First-principles data

Compound; Space group; System; Theory; Remark; Result
MnReF6; R-3; -; r²SCAN+U; -; volume 14 Å^3/atom
Sb4Se4I3Cl; No. 8; -; r²SCAN+D3(BJ); -; volume 32 Å^3/atom
Hf4Ni3P8; P-4m2; Se substituting for P (site 3 of 4), 6.25% Se; BEEF-vdW; -; average DOS within approximately ±0.4 eV of the Fermi level 0.450 states/eV per atom
NbVMo6; Amm2; -; r²SCAN; -; "imaginary part of the interband dielectric function at 3 eV 21; imaginary part of the interband dielectric function at 5 eV 18"
Ba3SrSi2; No. 26; -; HSE06 + SOC; -; "intrinsic a-axis conductivity normalised by the relaxation time τ at 300 K 1.6e-05 ×10¹⁸ per Ω m s; intrinsic a-axis conductivity normalised by the relaxation time τ at 600 K 0.014 ×10¹⁸ per Ω m s; intrinsic a-axis conductivity normalised by the relaxation time τ at 900 K 0.18 ×10¹⁸ per Ω m s; σ_bb/τ at zero doping and T = 300 K 8e-06 ×10¹⁸ per Ω m s; σ_bb/τ at zero doping and T = 600 K 0.0089 ×10¹⁸ per Ω m s; σ_bb/τ at zero doping and T = 900 K 0.13 ×10¹⁸ per Ω m s"
BaSrZn2O2Se2; No. 156; -; r²SCAN; -; "4p orbital population per Se atom (occupied states) 5.3; normalized first moment of the occupied Se 4p projected density of states about the VBM -1.80 eV"
MoPt2; No. 71; -; WC; -; average DOS within approximately ±0.4 eV of the Fermi level 0.601 states/eV per atom
AgCuAl2S4(001) slab; No. 121; terminated by Ag (out of AgCu), with 2 S beneath, from the bulk band edges; r²SCAN; -; surface electron affinity (EA) 2.7 eV
HfZr3Fe4Cu2; P1; -; LDA; doubtful: it includes the strain energy of another functional's geometry; heat of formation -0.1 eV atom⁻¹
Ba3Zn2Sb4; No. 12; -; r²SCAN; -; volume 34 Å^3/atom
Na2Cu5Si4O14; No. 2; -; r²SCAN; -; "stiffness matrix element C44 60.1 GPa; stiffness matrix element C55 59.5 GPa; stiffness matrix element C66 48.2 GPa; stiffness matrix element C14 4.6 GPa; stiffness matrix element C15 -19.2 GPa; stiffness matrix element C16 -55.6 GPa"
KF(100) (Fm-3m)/Si3N4(10-10) (P31c) interface; -; -; r²SCAN+rVV10; -; "work of separation W_sep 1.42 J m-2; shortest nearest-neighbour distance across the interface 1.63 angstrom; interface dipole potential step ΔV -1.90 eV"
KBaMnO4; Pnma; -; r²SCAN+U; -; "√⟨u²⟩ per Cartesian component for K at 0 K 0.064 angstrom; √⟨u²⟩ per Cartesian component for Ba at 0 K 0.039 angstrom; √⟨u²⟩ per Cartesian component for Mn at 0 K 0.041 angstrom; √⟨u²⟩ per Cartesian component for O at 0 K 0.070 angstrom"
BeZn5S4Te2; No. 156; -; r²SCAN; -; heat of formation -0.8 eV atom⁻¹
ZrPt6Cu; No. 123; -; r²SCAN; -; "stiffness matrix element C11 324 GPa; stiffness matrix element C12 194 GPa; stiffness matrix element C13 200 GPa; stiffness matrix element C33 320 GPa; stiffness matrix element C44 109 GPa; stiffness matrix element C66 91.5 GPa"
GdV0.625Ti0.375O3; Pnma; random alloy; r²SCAN+U; -; volume 12 Å^3/atom
Cu2TeS; No. 160; -; r²SCAN; -; "spectral reflectance R(λ) at 450 nm 22 %; spectral reflectance R(λ) at 550 nm 54 %; spectral reflectance R(λ) at 633 nm 74 %; spectral reflectance R(λ) at 650 nm 75 %"
4H-SiC; -; substitutional Ca impurity at the C site (CaC), Wyckoff site 2b, x = 1/3, y = 2/3, z = 0.44; r²SCAN with HSE06 band edges; -; "no-phonon line energy for electron trapping by the defect in charge state +3 2.08 eV; relaxation energy E_rel (electron capture, initial charge +3) 0.15 eV; peak emission energy E_em for electron capture at charge +3 (if radiative) 1.93 eV; photoluminescence linewidth at 300 K for recombination of a conduction-band electron with the defect in charge state +3 0.21 eV"
Ca2ZnCdP2; No. 8; 1/1 superlattice; r²SCAN; -; "lowest photon energy hν with α ≥ 10 μm⁻¹ 2.109 eV; reflectivity R(λ = 589 nm) 40.57 %; refractive index n (λ = 589 nm) 4.460; extinction coefficient at 589 nm 0.453; refractive index n (λ = 193 nm) 1.169; extinction coefficient at 193 nm 1.744"
Zr2V3Ru; P63/mmc; (10-11) surface, ending in half a plane of Ru over ZrV; r²SCAN; -; mean in-plane tensile surface stress 2.1 N/m
CsCaAsI6; No. 149; -; r²SCAN+rVV10; -; normalized first moment of the occupied I 5p projected density of states about the VBM -0.97 eV
Sr4SbPO; No. 107; -; r²SCAN+rVV10 shifted to the HSE06 gap; -; "calculated absorption onset relative to the band gap 0.05 eV; energy at which direct absorption first reaches 10 per micrometre 2.72 eV; direct absorption coefficient at 589 nm 4.6 per μm; η_max of an ideal 0.5 μm thick solar cell (direct transitions only) 25.3 %"
Ba4AuSe3; No. 221; -; r²SCAN+rVV10; -; "principal component of the electric field gradient at the gold site 0.00 ×10²¹ V/m²; principal component of the electric field gradient at the selenium site -0.36 ×10²¹ V/m²; Se-site field-gradient asymmetry parameter 0.00"
N2H9InP2O8; No. 43; -; r²SCAN; "has imaginary modes; without LO-TO splitting"; ω_max(Γ) 3342 cm-1